First-principles data

We ran r2SCAN on NiCr2S4 (C2/m) and found that its bulk modulus divided by modulus of rigidity is 1.49, its longitudinal sound velocity v<sub>L</sub> is 5.99 km s⁻¹, its S-wave velocity V<sub>S</sub> is 3.57 km s⁻¹, its Debye velocity is 3.95 km s⁻¹, its Debye temperature is 466 K and its minimal lattice thermal conductivity (k<sub>min</sub>) is 1.1 W/m-K.

When the (001) surface of C32H24N2O8Rh2 (C2/m) (ending in H over C, 2 H, 2 C, 2 C, 2 H, C, H, C, C, 2 H and C2O2, from the bulk band edges) is calculated with HSE06, the surface ionization energy is 5.0 eV.

When Sr<sub>2</sub>CdO<sub>3</sub> (I4/mmm) is calculated with PBEsol (remark: without LO-TO splitting), the highest-frequency Γ mode without LO–TO splitting is 482 cm^-1.

We ran r2SCAN on a (001)-oriented NpPt surface (Cmcm) (terminated by NpPt over NpPt) and found that its workfunction is 3.3 eV.